Calculated properties

| Formula | Symmetry | Theory | Result |
|---|---|---|---|
| PaNi | I213 | r2SCAN | unit cell volume 277.1 Å³; number of formula units Z 8 |
| Cd2SeTe | R3m | PBEsol | cell volume (hexagonal axes) 373.9 Å³; number of formula units Z 3 |
| GaAlS3 | Cmc21 | MACE-MPA-0+D3(BJ) (machine-learned potential) | volume of the conventional unit cell (Z = 4) 388.9 Å³ |
| Pt5S8Se2 | P-3m1 | HSE06+D3 | volume of the conventional unit cell 287.3 Å³; number of atoms in the cell 15 |
| ZrPtSSe3 | Pm | rev-vdW-DF2 | unit cell volume 266.8 Å³; number of formula units Z 2; volume per atom 22.24 Å³ |
| potassium pentavanadate | P-1 | r²SCAN+rVV10 | volume of the unit cell (44 atoms) 648.1 Å³ |
| strontium oxide | P6_3/mmc | LDA | unit-cell volume (Z = 2) 63.78 Å³ |
| Al3InAu2 | P-4m2 | PBEsol | volume of the conventional unit cell 115.7 Å³; number of formula units Z 1 |